Calculated properties

We ran r2SCAN on Fe2RuIr6 (space group P-1) and found that its stiffness coefficient c11 is 521 GPa, its stiffness coefficient c12 is 200 GPa, its stiffness coefficient c13 is 178 GPa, its stiffness coefficient c22 is 534 GPa, its stiffness coefficient c23 is 196 GPa and its stiffness coefficient c33 is 546 GPa.

We ran r2SCAN on Ba2AgAu4Sn3 (space group P-4m2) and found that its resistivity–mean free path product along the worst axis is 42.8 ×10⁻¹⁶ Ω m².